Simulation summary

Calculations on PbCuPr [P63/mmc] with HSE06 hybrid DFT yield a undoped Seebeck coefficient (a, 300 K) of -7 μV/K, a undoped Seebeck coefficient (a, 600 K) of -16 μV/K, a undoped Seebeck coefficient (a, 900 K) of -22 μV/K, a undoped Seebeck coefficient (c, 300 K) of 7 μV/K, a undoped Seebeck coefficient (c, 600 K) of 6 μV/K and a undoped Seebeck coefficient (c, 900 K) of -1 μV/K.